DFT results

| Crystal | Method | Remark | Result |
|---|---|---|---|
| La (111) (Fm-3m) grown on SiGe (110) (F-43m) | r2SCAN+rVV10 | this method failed a lab check: work of separation | work of separation 2.77 J/m² |
| ThSe (100) (Fm-3m) grown on Cu15Si4 (100) (I-43d) | r2SCAN+rVV10 | - | work of separation 1.94 J/m²; shortest distance across 2.39 Å; contact potential -2.09 eV |
| AlInAs2 (112) (P-4m2) [zincblende (110)] grown on ScVO4 (101) (I41/amd) | r2SCAN+rVV10 | - | work of separation 0.57 J/m²; shortest distance across 1.85 Å; interface dipole 1.36 eV |
| Ta (110) (Im-3m) grown on RbDyO2 (0001) (R-3m) | r2SCAN+rVV10 | this method failed a lab check: work of separation | work of separation 0.454 J/m² |
| SrMg2As2 (10-11) (P-3m1) grown on GeTe (100) (Fm-3m) | r2SCAN+rVV10 | - | work of separation 0.708 J/m²; shortest distance across 2.66 Å; interface dipole -1.16 eV |
| CuAl2 (110) (I4/mcm) grown on CaCd2Sb2 (0001) (P-3m1) | r2SCAN+rVV10 | this method failed a lab check: work of separation | work of separation 1.49 J/m² |
| Im-3m Cr(110) on Fd-3m C(110) | r2SCAN+rVV10 | this method failed a lab check: work of separation | work of separation 6.12 J/m² |
| Fd-3m HfW2(111) on Pnnm FeSe2(010) | r2SCAN+rVV10 | this method failed a lab check: work of separation | work of separation 3.49 J/m² |
| LiTa3O8 (110) (C2/c) grown on NaBr (110) (Fm-3m) | r2SCAN+rVV10 | - | work of separation 0.572 J/m²; shortest distance across 2.27 Å; interface dipole 1.82 eV |
| CuAlSe2 (110) (I-42d) grown on Si3N4 (10-10) (P31c) | r2SCAN+rVV10 | - | work of separation 1.54 J/m²; shortest distance across 1.78 Å; interface dipole 0.0239 eV |
| NbRu (101) (P4/mmm) grown on ZnCl2 (010) (Pna21) | r2SCAN+rVV10 | this method failed a lab check: work of separation | work of separation 1.47 J/m² |
| Na3OCl (100) (Pm-3m) grown on InP (110) (F-43m) | r2SCAN+rVV10 | - | work of separation 1.09 J/m²; shortest distance across 2.07 Å; interface dipole -1.50 eV |